C24H42As2Br2Pd (space group P-1) by r2SCAN+rVV10 => effective electron mass at 23° to the [110] direction 1.2 m0, electron effective mass at 21° from the b axis 3.5 m0, m_e* (5° from c*) 10 m0
Na3Sr2EuSb2As (space group No. 38) by r2SCAN+rVV10 => electron effective mass along a 0.11 m0, b-axis electron effective mass 1.2 m0, effective electron mass in the c direction 1.2 m0
NaLiGe2Br6 (space group No. 15) by r2SCAN+rVV10 => b-axis electron effective mass 0.51 m0, effective mass of electrons in the [10−1] direction 1.4 m0, m_e* (25° from c*) 4.2 m0
C13H17ClN4O3 (space group No. 2) by r2SCAN+rVV10 => effective electron mass at 13° to the [1−10] direction 2.5 m0, electron effective mass at 22° from the a axis 12 m0
PmPuBr5 (space group No. 11) by r2SCAN+rVV10 => b-axis electron effective mass 0.82 m0, m_e* (2° from c*) 9.2 m0, electron effective mass at 2° from the a axis 31 m0
Y2NiF8 (space group No. 12) by r2SCAN+U => b-axis electron effective mass 3.6 m0
NdMnO3 (space group No. 62) by r2SCAN+U => b-axis electron effective mass 0.47 m0, electron effective mass along a 3.3 m0, effective electron mass in the c direction 3.8 m0
Rb5OIBr2 (space group No. 71) by r2SCAN+rVV10 => electron effective mass along a 0.36 m0, b-axis electron effective mass 0.40 m0, effective electron mass in the c direction 0.42 m0